Simulation summary

NiAlSi [No. 216], spin-orbit: if heavy | isotropic Eliashberg theory in r2SCAN | isotropic Eliashberg Tc (r2SCAN, SOC-corrected where applicable): 0.2 K
Ti3C2As [No. 194] | isotropic Eliashberg theory in r2SCAN | isotropic Eliashberg Tc (r2SCAN, SOC-corrected where applicable): 13.8 K